DFT results

crystal & space group & theory & remark & result \\
\hline
AsNi$_{12}$Sn$_{3}$ & P4/mmm, No. 123 & DFT (r2SCAN) & metallic, and in good metals electrons carry most of the heat & bulk over shear modulus 2.24; longitudinal sound speed 5.62 km/s; transverse sound speed 2.97 km/s; mean sound speed 3.32 km/s; Debye temperature 430 K; minimum lattice thermal conductivity 1.2 W/(m K) \\
CuHfNi$_{2}$ & I4/mmm, No. 139 & DFT (r2SCAN) & - & energy of formation -0.34 eV/atom \\